{"formula": "MgMn4Se2Te3", "sg": "I-4m2, no. 119", "xc": "GGA-PBEsol", "cell volume [Å³]": 568.7, "number of formula units Z": 2}